Calculated properties

NiMg6 (space group P-1, #2) / r²SCAN / states at the Fermi level per eV per atom of its element (Ni 3d): 0.41